According to r2SCAN+rVV10, I-4 Zr3Te(110) on R-3m NaInSe2(10-14) has a shortest distance across the interface of 2.58 Å and a potential step due to the interface dipole of 0.00 eV.

At the r2SCAN+rVV10 level, P4/mmm BaNb7O9(001) on top of I-42d AgGaS2(101) shows a shortest distance across the interface of 2.65 Å and a potential step due to the interface dipole of -2.57 eV.

According to r2SCAN+rVV10, P-62m TaN(11-20) on Im-3m W(100), fit 3 has a shortest distance across the interface of 1.98 Å.

According to r2SCAN+rVV10, Pm-3m Ti3AlC(110) on R-3 CaSnO3(01-12) has a shortest distance across the interface of 1.86 Å and a potential step due to the interface dipole of 0.64 eV.

According to r2SCAN+rVV10, F-43m BP(100) on Fm-3m NaCl(100), fit 2 has a shortest distance across the interface of 3.06 Å.

According to r2SCAN+rVV10, I41md NbAs(001) on I-42m Zr3GeO8(001) has a shortest distance across the interface of 2.20 Å.

According to r2SCAN+rVV10, Cmcm HfSi2(001) on top of F-43m ScPdSb(110) has a shortest distance across the interface of 2.35 Å and a potential step due to the interface dipole of 0.50 eV.

At the r2SCAN+rVV10 level, Pm-3m TbMg(100) on top of I-4 Cu2ZnSnS4(100) shows a shortest distance across the interface of 2.51 Å and a potential step due to the interface dipole of -1.75 eV.

At the r2SCAN+rVV10 level, Fm-3m HoS(100) on R3c BiFeO3(11-20) shows a shortest distance across the interface of 2.08 Å and a potential step due to the interface dipole of -1.71 eV.

At the r2SCAN+rVV10 level, Pm-3m YAg(100) on top of I41/a ZrGeO4(001) shows a shortest distance across the interface of 2.32 Å and a potential step due to the interface dipole of -0.271 eV.

At the r2SCAN+rVV10 level, Pbam Ti9Se2(010) on top of Fdd2 TiP2S6(110) shows a shortest distance across the interface of 2.27 Å and a potential step due to the interface dipole of -1.52 eV.

According to r2SCAN+rVV10, P63/mmc Mg(0001) on top of F-43m ZnSe(110) has a shortest distance across the interface of 2.59 Å and a potential step due to the interface dipole of -0.431 eV.

According to r2SCAN+rVV10, P41212 SiO2(100) on top of P63/mmc WSe2(0001), fit 2 has a shortest distance across the interface of 2.60 Å.

At the r2SCAN+rVV10 level, Pnma Ni2Si(100) on top of P2/c LuTaO4(010) shows a shortest distance across the interface of 1.90 Å and a potential step due to the interface dipole of 0.54 eV.

According to r2SCAN+rVV10, P4/nmm ZrSiSe(001) on top of R-3m NaHoS2(10-14) has a shortest distance across the interface of 3.30 Å and a potential step due to the interface dipole of -0.05 eV.

At the r2SCAN+rVV10 level, P4/mmm CoPt(100) on R-3m Bi2Se3(0001) shows a shortest distance across the interface of 2.42 Å and a potential step due to the interface dipole of -1.07 eV.

According to r2SCAN+rVV10, P4/mmm TiAl(101) on top of Pnnm OsSb2(010) has a shortest distance across the interface of 2.58 Å and a potential step due to the interface dipole of -0.24 eV.

At the r2SCAN+rVV10 level, P21/m MoTe2(001) on top of P21/c HfO2(11-1) shows a shortest distance across the interface of 3.02 Å and a potential step due to the interface dipole of -0.515 eV.

According to r2SCAN+rVV10, Pm-3m LaPd3(100) on top of Fm-3m CaO(100) has a shortest distance across the interface of 2.26 Å and a potential step due to the interface dipole of 2.15 eV.

According to r2SCAN+rVV10, R-3m BaTiF6(01-12) on Pn-3m Ag2O(100) has a shortest distance across the interface of 2.51 Å and a potential step due to the interface dipole of 0.10 eV.

According to r2SCAN+rVV10, Im-3m Nb(100) on top of P41212 TeO2(101) has a shortest distance across the interface of 2.00 Å and a potential step due to the interface dipole of -0.360 eV.

At the r2SCAN+rVV10 level, Cmc21 Bi2SiO5(100) on top of I-4 Cu2ZnSnS4(100), fit 2 shows a shortest distance across the interface of 2.07 Å.

At the r2SCAN+rVV10 level, Cmcm ZrGe2(010) on I4/mmm SnF4(001) shows a shortest distance across the interface of 1.90 Å and a potential step due to the interface dipole of -3.27 eV.

At the r2SCAN+rVV10 level, P6/mmm TiB2(10-11) on top of C2/c VS4(11-1) shows a shortest distance across the interface of 1.83 Å and a potential step due to the interface dipole of -0.22 eV.